Simulation summary

Y6Ru5Zn in Cmmm
functional: r2SCAN
ρλ along the worst axis: 18.2 ×10⁻¹⁶ Ω m²

Sr₈Au₂In in C2/m
functional: r2SCAN
ρλ along the worst axis: 45.7 ×10⁻¹⁶ Ω m²

TbPdGe in Imm2
functional: r2SCAN
ρλ along the worst axis: 56.8 ×10⁻¹⁶ Ω m²

HfWGa in Pmmn
functional: r2SCAN
ρλ along the worst axis: 25.4 ×10⁻¹⁶ Ω m²

Hf3PtCu2 in P-3m1
functional: r2SCAN
ρλ along the worst axis: 17.9 ×10⁻¹⁶ Ω m²

Ba2Pt3AuBi4 in P-4m2
functional: r²SCAN+rVV10
ρλ along the worst axis: 42.6 ×10⁻¹⁶ Ω m²

YbIrIn₅ in P4/mmm
functional: r2SCAN
ρλ along the worst axis: 22.0 ×10⁻¹⁶ Ω m²

Ca₂ZrPd₉ in P4/mmm
functional: r2SCAN
ρλ along the worst axis: 20.3 ×10⁻¹⁶ Ω m²

Ni4Zn in R-3m
functional: r2SCAN
ρλ along the worst axis: 13.5 ×10⁻¹⁶ Ω m²

Sr₄Fe₃RuO₁₂ in P4/mmm
functional: r²SCAN+U
ρλ along the worst axis: 227 ×10⁻¹⁶ Ω m²
degree of transport spin polarisation: 39 %

HfZrCu₂Ga₂ in P6̄m2
functional: r2SCAN
ρλ along the worst axis: 51.4 ×10⁻¹⁶ Ω m²

Y₆PdSe₂S₃ in C2/m
functional: r2SCAN
ρλ along the worst axis: 38.5 ×10⁻¹⁶ Ω m²

C36 NbZn₂
functional: r2SCAN
ρλ along the worst axis: 32.4 ×10⁻¹⁶ Ω m²

YPdAl₃ in Pnma
functional: r2SCAN
ρλ along the worst axis: 52.7 ×10⁻¹⁶ Ω m²

ThIn in Pbcm
functional: r2SCAN
ρλ along the worst axis: 72.6 ×10⁻¹⁶ Ω m²

Ba₂Au₄Ge₃Sb in P4̄m2
functional: r2SCAN
ρλ along the worst axis: 41.8 ×10⁻¹⁶ Ω m²

Ti₄RuBi₂ in I4/mcm
functional: r2SCAN
ρλ along the worst axis: 111 ×10⁻¹⁶ Ω m²
degree of transport spin polarisation: 97 %

MgAgAu2Zn2 in P-3m1
functional: r2SCAN
ρλ along the worst axis: 11.9 ×10⁻¹⁶ Ω m²

CaYZn₄ in Immm
functional: r2SCAN
ρλ along the worst axis: 18.2 ×10⁻¹⁶ Ω m²

Zr₃BSe₂ in Fddd
functional: r2SCAN
ρλ along the worst axis: 105 ×10⁻¹⁶ Ω m²

Ta5CrMn4 in P4/mmm
functional: r2SCAN
ρλ along the worst axis: 20.5 ×10⁻¹⁶ Ω m²
degree of transport spin polarisation: 3 %

CaAu₄Al₂ in I4/mmm
functional: r2SCAN
ρλ along the worst axis: 18.7 ×10⁻¹⁶ Ω m²

Hf₂TiNiRh₂Al₃ in Amm2
functional: r2SCAN
ρλ along the worst axis: 84.8 ×10⁻¹⁶ Ω m²

Zn8Ga2Al in C2/m
functional: r2SCAN
ρλ along the worst axis: 13.8 ×10⁻¹⁶ Ω m²